{"formula": "LaCe3O4", "sg": "Pm-3m", "xc": "r2SCAN+U", "hull distance [meV atom⁻¹]": 6, "total density of states (TDOS) at E_F [per eV per atom]": 0.50, "band value of the electronic specific heat coefficient [mJ/(mol K²)]": 9.44, "crystal density [g cm⁻³]": 7.87}
{"formula": "Sn₂SiO₆", "sg": "P2₁, #4", "xc": "PET-MAD, harmonic, on a structure that the potential relaxed and DFT didn't", "upper-to-lower edge frequency ratio of the lowest phonon band gap (machine-learning potential, 1 if no gap)": 1.09, "ZPE (MLIP) [meV atom⁻¹]": 82.2, "vibrational entropy at 298 K from a machine-learning potential [J/(mol K)]": 144.9}
{"formula": "Ag₂TiI₆O₁₈", "sg": "R3̄, #148", "xc": "r2SCAN", "heat capacity at constant volume (50 K) [J/(mol K)]": 146, "heat capacity at constant volume (100 K) [J/(mol K)]": 275, "heat capacity at constant volume (200 K) [J/(mol K)]": 440, "heat capacity at constant volume (298 K) [J/(mol K)]": 526, "heat capacity at constant volume (600 K) [J/(mol K)]": 626, "heat capacity at constant volume (1000 K) [J/(mol K)]": 656}
{"formula": "GaB2NP2", "sg": "P3m1", "xc": "PET-OMAD-S (machine-learned potential)", "standard entropy at 298.15 K [J/(mol K)]": 77.88}
{"formula": "Ta₅Mo₄ (100)", "sg": "I4/mmm, #139", "case": "4.8 Å thin film", "xc": "PBEsol+DMFT", "Sommerfeld parameter γ [mJ/(mol K²)]": 30.051}
{"formula": "Ni₂Ru₂Rh₇", "sg": "P1̄, #2", "xc": "r2SCAN", "hull distance [meV atom⁻¹]": 49, "atomisation energy per atom [eV atom⁻¹]": 5.41, "total density of states (TDOS) at E_F [per eV per atom]": 1.15, "band value of the electronic specific heat coefficient [mJ/(mol K²)]": 29.7, "crystal density [g cm⁻³]": 11.9}
{"formula": "Zn₄PdO₅", "sg": "P4₂/mmc, #131", "xc": "r2SCAN, harmonic, at constant volume", "harmonic heat capacity at 298 K by r2SCAN [J/(mol K)]": 197}
{"formula": "Sc₂NiAs (010)", "sg": "Amm2, #38", "case": "5.5 Å thin film", "xc": "PBEsol+DMFT", "Sommerfeld parameter γ [mJ/(mol K²)]": 14.508}
{"formula": "Hf₅Nb₃", "sg": "Immm, #71", "xc": "a learned potential, harmonic, on a structure that the potential relaxed and DFT didn't", "upper-to-lower edge frequency ratio of the lowest phonon band gap (machine-learning potential, 1 if no gap)": 1, "ZPE (MLIP) [meV atom⁻¹]": 20.6, "vibrational entropy at 298 K from a machine-learning potential [J/(mol K)]": 340.8}
{"formula": "Zr₂Co₃Cu₄", "sg": "Fmmm, #69", "xc": "r2SCAN", "hull distance [meV atom⁻¹]": 0.0, "atomisation energy per atom [eV atom⁻¹]": 4.79, "total density of states (TDOS) at E_F [per eV per atom]": 0.56, "band value of the electronic specific heat coefficient [mJ/(mol K²)]": 11.97, "crystal density [g cm⁻³]": 8.42}
{"formula": "ZrTaRu₂", "sg": "P4/mmm, #123", "xc": "r2SCAN", "hull distance [meV atom⁻¹]": 59, "atomisation energy per atom [eV atom⁻¹]": 7.08, "total density of states (TDOS) at E_F [per eV per atom]": 0.75, "band value of the electronic specific heat coefficient [mJ/(mol K²)]": 7.12, "crystal density [g cm⁻³]": 11.98, "DFT+SOC formation energy [eV atom⁻¹]": -0.522}
{"formula": "Na₂PtSe₂", "sg": "Cmc2₁, #36", "xc": "r2SCAN", "vib. entropy (50 K) [J/(mol K)]": 25.5, "vib. entropy (100 K) [J/(mol K)]": 72.5, "vib. entropy (200 K) [J/(mol K)]": 144.0, "vib. entropy (298 K) [J/(mol K)]": 191.0, "vib. entropy (600 K) [J/(mol K)]": 276.0, "vib. entropy (1000 K) [J/(mol K)]": 339.5}
{"formula": "CaIr₅Si₃", "sg": "P6₃/m, #176", "xc": "PET-MAD, harmonic, at constant volume, on a structure that the potential relaxed and DFT didn't", "constant-volume heat capacity C_V at 298 K (MLIP, harmonic approximation) [J/(mol K)]": 203.4}
{"formula": "V₄ZnC₂Sb", "sg": "P6̄m2, #187", "xc": "PBEsol+DMFT", "Sommerfeld parameter γ [mJ/(mol K²)]": 25.136}
{"formula": "LaFe₉Al₂", "sg": "P4/mbm, #127", "xc": "r2SCAN", "hull distance [meV atom⁻¹]": 129, "atomisation energy per atom [eV atom⁻¹]": 4.44, "total density of states (TDOS) at E_F [per eV per atom]": 0.79, "band value of the electronic specific heat coefficient [mJ/(mol K²)]": 22.4, "crystal density [g cm⁻³]": 6.68}
{"formula": "YMg4Pd15", "sg": "P4/mmm", "xc": "r2SCAN", "hull distance [meV atom⁻¹]": 15, "atomisation energy per atom [eV atom⁻¹]": 4.16, "total density of states (TDOS) at E_F [per eV per atom]": 0.86, "band value of the electronic specific heat coefficient [mJ/(mol K²)]": 40.4, "crystal density [g cm⁻³]": 9.48}